According to r2SCAN+rVV10, Cs2HgSnTe4 (space group P4/nbm) has a total magnetic moment of 0.00 μB/formula unit.
According to r²SCAN, Pb$_2$Sb$_2$Te$_5$ (space group P$\bar{3}$m1) has a total magnetic moment of 0.00 μB/formula unit.
At the r²SCAN level, KGeNbO$_5$ (space group Pna2$_1$) shows a total magnetic moment of 0.00 μB/formula unit.
According to LDA, CdCr$_2$Te$_4$ (space group Fd$\bar{3}$m) has a total magnetic moment of 5.94 μB/formula unit.
At the r²SCAN level, NaTlS (space group R$\bar{3}$m) shows a total magnetic moment of 0.00 μB/formula unit.
According to r²SCAN, Re$_3$B (space group Cmcm) has a total magnetic moment of 0.00 μB/formula unit.
At the vdW-DF3-opt2 level, KCaIrH$_6$ (space group F$\bar{4}$3m) shows a total magnetic moment of 0.00 μB/formula unit.
According to PBEsol, IrCo$_2$Ni (space group R$\bar{3}$m) (remark: not the ground state) has a total magnetic moment of 4.69 μB/formula unit.
According to r²SCAN, BaNi$_2$Al (space group P2/m) has a total magnetic moment of 0.01 μB/formula unit.
According to r²SCAN, PtBiSb (space group P213) has a total magnetic moment of 0.00 μB/formula unit.
At the PBE level, Ba$_2$HfSnO$_6$ (space group Fm$\bar{3}$m) shows a total magnetic moment of 0.00 μB/formula unit.
According to PBEsol, Pd$_2$Ni (space group I4/mmm) has a total magnetic moment of 1.54 μB/formula unit.
According to PBE, Sc$_2$Ir$_6$B$_3$ (space group R$\bar{3}$m) has a total magnetic moment of 0.00 μB/formula unit.
At the r2SCAN+rVV10 level, Ba2Pa2Hf2N7 (space group P-4m2) (remark: the magnetic order is undecided) shows a total magnetic moment of 1.00 μB/formula unit.
According to PBE, La2PdNiAl6 (space group P4mm) has a total magnetic moment of 0.00 μB/formula unit.
According to r2SCAN+rVV10, In$_3$AsSe$_3$ (space group Cm) has a total magnetic moment of 0.00 μB/formula unit.
At the PBE level, MoSi2-type Zr$_2$Pd shows a total magnetic moment of 0.00 μB/formula unit.
At the vdW-DF level, TiNb$_3$Co$_8$ (space group P3m1) (remark: another spin order may be lower) shows a total magnetic moment of 2.94 μB/formula unit.
At the r2SCAN+rVV10 level, CdBr (space group I4/mmm) shows a total magnetic moment of 0.00 μB/formula unit.
According to r²SCAN, TaCo$_2$B$_2$ (space group I4/mmm) has a total magnetic moment of 0.00 μB/formula unit.
According to PBEsol, MnNi$_6$Pt (space group P4/mmm) (remark: doubtful; another spin order may be lower) has a total magnetic moment of 6.57 μB/formula unit.
At the r²SCAN level, Pt$_7$In (space group Fm$\bar{3}$m) shows a total magnetic moment of 0.00 μB/formula unit.
At the r2SCAN+rVV10 level, Pb$_{27}$PdTi$_2$O$_{33}$ (space group P1) shows a total magnetic moment of 0.00 μB/formula unit.
According to r²SCAN, LaFeRuGe2 (space group I-4m2) has a total magnetic moment of 0.00 μB/formula unit.
According to PBEsol, Na2AlFeO4 (space group P2/m) has a total magnetic moment of 0.00 μB/formula unit.
According to r²SCAN, Mn$_6$Ni$_{16}$As$_7$ (space group Fm$\bar{3}$m) (remark: the magnetic order is undecided) has a total magnetic moment of 25.78 μB/formula unit.
At the LDA level, Ni$_3$Fe (space group P6$_3$/mmc) shows a total magnetic moment of 4.39 μB/formula unit.
At the r²SCAN level, CaZnSi3O8 (space group P-1) shows a total magnetic moment of 0.00 μB/formula unit.
At the HSE06 level, Fe$_2$CoGe (space group P4/mmm) shows a total magnetic moment of 7.92 μB/formula unit.
At the r2SCAN+rVV10 level, Cs$_4$Cd$_5$PdS$_8$ (space group C2) shows a total magnetic moment of 0.00 μB/formula unit.
At the r²SCAN level, TbPtGa (space group Pnma) (remark: 4f moments left out) shows a total magnetic moment of 0.00 μB/formula unit.
At the r²SCAN level, Sc$_3$ZrSn$_2$ (space group Cmmm) shows a total magnetic moment of 2.19 μB/formula unit.